First-principles data

Within DFT-PBEsol, Zn$_{3}$CdGe$_{2}$Pb$_{2}$As$_{8}$ [C2] is found to have a volume of the unit cell of 797.7 Å³, a number of formula units Z of 2 and a volume per atom of 24.93 Å³. Within DFT-PBEsol, ThNi$_{2}$ intermetallic [P6/mmm] is found to have a unit cell volume of 52.82 Å³ and a number of formula units Z of 1. CrV3O6 [R3m] was studied in DFT-PBE, where its unit-cell volume (hexagonal axes) equals 562.4 Å³ and its number of atoms in the cell equals 30. the iridium silicide IrSi [P2$_{1}$3] was studied in DFT-PBE, where its volume of the conventional unit cell equals 108.5 Å³, its number of atoms in the cell equals 8 and its volume per atom equals 13.56 Å³.